formula & symmetry & functional & remark & result \\
\hline
BaZnSnSe4 & Ama2 & r2SCAN & - & volume of the unit cell 862.7 Å³; number of formula units Z 4 \\
alumotantite (AlTaO$_{4}$) & - & SevenNet-0+D3(BJ) (machine-learned potential) & - & volume of the conventional unit cell 243.1 Å³; number of atoms in the cell 24 \\
osarsite (OsAsS) & P21/c & PBEsol & - & unit cell volume 193.8 Å³; number of formula units Z 4 \\
rhombohedral Sr$_{2}$BiSbO$_{6}$ & R$\bar{3}$, No. 148 & SCAN+rVV10 & - & volume of the conventional unit cell (hexagonal axes) 440.8 Å³; number of formula units Z 3 \\
triclinic Sc$_{2}$TiSnO$_{6}$ & P$\bar{1}$, No. 2 & r2SCAN+rVV10 & - & volume of the conventional unit cell 493.2 Å³; number of atoms in the cell 40 \\
tetragonal ZrS & P4/nmm, No. 129 & r2SCAN & - & unit cell volume (Z = 2) 72.03 Å³; volume per atom 18.01 Å³ \\
tetragonal YFe$_{2}$Ge$_{2}$ & I4/mmm, No. 139 & PBEsol & - & unit cell volume 154.7 Å³; number of formula units Z 2 \\
rhombohedral Nb$_{2}$B & R$\bar{3}$m, No. 166 & HSE12s & - & unit cell volume (hexagonal axes, 18 atoms) 253.6 Å³; volume per atom 14.09 Å³ \\
gamma′-TiNi$_{3}$ & - & PBEsol & - & unit cell volume 44.98 Å³; number of atoms in the cell 4; volume per atom 11.25 Å³ \\
rhombohedral Ga$_{2}$Al$_{3}$P$_{3}$N$_{2}$ & R3m, No. 160 & PBEsol & - & unit-cell volume (hexagonal axes, 30 atoms) 489.4 Å³; volume per atom 16.31 Å³ \\
trigonal HfTaN$_{2}$ & P$\bar{3}$m1, No. 164 & r2SCAN & - & volume of the conventional unit cell (Z = 1) 45.33 Å³ \\
M-YTaO4 & C2/c & MACE-MPA-0 (machine-learned potential) & - & unit cell volume 303.9 Å³; number of atoms in the cell 24 \\
cubic CsVCl$_{6}$ & F$\bar{4}$3m, No. 216 & r2SCAN & doubtful: two programs disagree under PBEsol & unit-cell volume 1046 Å³; number of formula units Z 4 \\
tetragonal LiGa$_{2}$Al$_{3}$ & P4/mmm, No. 123 & r2SCAN & - & volume of the conventional unit cell 96.30 Å³; number of formula units Z 1 \\
monoclinic ZrSnS$_{4}$ & P2$_{1}$/m, No. 11 & HSE06+D3 & - & volume of the unit cell 281.7 Å³; number of atoms in the cell 12 \\
tetragonal Mg$_{3}$Pt$_{2}$Ag & P4/mmm, No. 123 & r2SCAN & - & volume of the conventional unit cell (Z = 1) 97.92 Å³ \\
CsY3Zr5N9 & P3m1 & r2SCAN & - & cell volume V (Z = 1) 251.8 Å³ \\
Ag3RhHfO5 (silver rhodium hafnium oxide) & Cc & r2SCAN & - & volume of the unit cell (Z = 16) 2235 Å³ \\
monoclinic CuAg$_{2}$TeS$_{3}$Cl & Cm, No. 8 & PET-OMat-S+D3(BJ) (machine-learned potential) & - & unit-cell volume 358.5 Å³; number of formula units Z 2; volume per atom 22.41 Å³ \\
tetragonal ZrGeTe & P4/nmm, No. 129 & MACE-MPA-0 (machine-learned potential) & - & unit cell volume (6 atoms) 129.7 Å³ \\
D022 TiAl3 & I4/mmm & r2SCAN-L & - & unit-cell volume 123.9 Å³; number of formula units Z 2 \\
rhombohedral CsAsF$_{6}$ & R$\bar{3}$, No. 148 & r2SCAN & - & unit cell volume (hexagonal axes) 400.1 Å³; number of formula units Z 3 \\
Rb2KInI4 & P2/m & r2SCAN0+SOC & - & unit-cell volume (8 atoms) 376.3 Å³; volume per atom 47.04 Å³ \\
Ti3SSe5 & P3m1 & GFN1-xTB (tight binding) & doubtful: it relaxed to a cell whose proportions differ from the given one's by over 8% & unit-cell volume 172.4 Å³; number of formula units Z 1 \\
trigonal HgBe$_{3}$S$_{2}$Te$_{2}$ & P3m1, No. 156 & r2SCAN+SOC & - & unit cell volume 184.0 Å³; number of atoms in the cell 8; volume per atom 23.01 Å³ \\
orthorhombic ordered Ge$_{0.5}$Si$_{0.5}$O$_{2}$ & Pmn2$_{1}$, No. 31 & rigid-ion Morse (force field) & - & unit-cell volume 106.4 Å³; number of atoms in the cell 12 \\
tetragonal AgMg$_{2}$InSe$_{4}$ & I$\bar{4}$2m, No. 121 & r2SCAN+rVV10 & - & conventional cell volume (Z = 2) 428.6 Å³; volume per atom 26.79 Å³ \\
tetragonal Sc$_{6}$GaC$_{2}$Bi & P4/mmm, No. 123 & PBEsol & - & unit cell volume 178.8 Å³; number of formula units Z 1 \\
hexagonal ZrGe$_{2}$ & P6$_{2}$22, No. 180 & PET-MAD-S 1.6 (machine-learned potential) & - & unit cell volume (9 atoms) 165.6 Å³ \\
trigonal TiGe$_{2}$O$_{6}$ & P$\bar{3}$1m, No. 162 & HSE06 & - & cell volume V 85.50 Å³; number of formula units Z 1 \\
orthorhombic HfTiN$_{2}$ & Pmmn, No. 59 & PET-OMAD-S (machine-learned potential) & - & unit cell volume 83.35 Å³; number of formula units Z 2 \\
Ti2Zn3Al3 & Pmmm & MACE-MPA-0 (machine-learned potential) & - & cell volume (Z = 1) 120.5 Å³ \\